Task: estimate the RPA+ on HSE06's orbitals result for Fe migration by the interstitial mechanism in In2O3 (bixbyite, charge +3, unpaired electrons: 5) (remark: this method missed its lab check).
Answer: migration energy barrier for 3D percolation 1.21 eV

Q: What does RPA+ on HSE06's orbitals give for Ga migration by the interstitial mechanism in Al2O3 (corundum, charge +3) (remark: this method missed its lab check)?
A: The migration energy barrier for 3D percolation is 2.85 eV.

Task: estimate the RPA+ on HSE06's orbitals result for Co migration by the interstitial mechanism in SnO2 (rutile, charge +3) (remark: At the highest saddle the closed shell isn't the lowest electronic state; If the spin changes on the way, to 2 unpaired electrons, the barrier in r2SCAN could be as low as 1.11 eV; If the spin changes on the way, to 2 unpaired electrons, the barrier in HSE06 could be as low as 0.92 eV; If the spin changes on the way, to 4 unpaired electrons, the barrier in r2SCAN in the smaller cell could be as low as 1.18 eV; HSE06's own value at that k-point differs by 0.38 eV from that with the cell's usual sampling, so the defect's levels disperse or its state differs; The program warned of excitonic_instability; this method missed its lab check).
Answer: barrier height for migration in the [0 0 1] direction 2.13 eV

Task: estimate the r2SCAN meta-GGA result for interstitial Ni diffusion in zinc-blende AsB (q=0) (remark: this method missed its lab check).
Answer: migration energy barrier for 3D percolation 1.08 eV